{"formula": "MgAlGaHfO₆", "sg": "R3", "xc": "HSE06", "conventional cell volume (hexagonal axes, Z = 3) [Å³]": 302.5}
{"formula": "Ti₂VMo₂", "sg": "R3̄m", "xc": "r2SCAN", "conventional cell volume (hexagonal axes, 15 atoms) [Å³]": 230.7}
{"formula": "Cs₃Sn₂I₃Cl₄", "sg": "I4/mmm", "xc": "HSE06", "conventional cell volume [Å³]": 1012, "number of formula units Z": 2}
{"formula": "AgInS₂", "sg": "R3̄m", "xc": "r2SCAN", "conventional cell volume (hexagonal axes) [Å³]": 239.4, "number of formula units Z": 3}
{"formula": "CaWO₄", "sg": "I4̄2m", "xc": "HSE06", "conventional cell volume [Å³]": 175.3, "number of atoms in the cell": 12}
{"formula": "Cu2SiS3", "sg": "Cmc21", "xc": "HSE06+D3", "conventional cell volume (24 atoms) [Å³]": 409.4, "volume per atom [Å³]": 17.06}
{"formula": "Cu₂GaBS₄", "sg": "I4̄", "xc": "r2SCAN+rVV10", "conventional cell volume [Å³]": 257.3, "number of atoms in the cell": 16}
{"formula": "Co₂B", "sg": "I4/mcm", "xc": "PBEsol", "conventional cell volume (12 atoms) [Å³]": 100.6}
{"formula": "Fe₅NiSi₂", "sg": "P4̄m2", "xc": "SevenNet-l3i5 (machine-learned potential)", "conventional cell volume [Å³]": 87.67, "number of formula units Z": 1, "volume per atom [Å³]": 10.96}
{"formula": "Ni₂Au", "sg": "P3̄m1", "xc": "PBEsol", "conventional cell volume [Å³]": 38.86, "number of formula units Z": 1}
{"formula": "Rb₂SeF₄Br₂", "sg": "I4/mmm", "xc": "vdW-DF3-opt2", "conventional cell volume [Å³]": 457.2, "number of formula units Z": 2}
{"formula": "Cs₂Ca₂AsSb", "sg": "P4mm", "xc": "r2SCAN0", "conventional cell volume [Å³]": 241.0, "number of formula units Z": 1}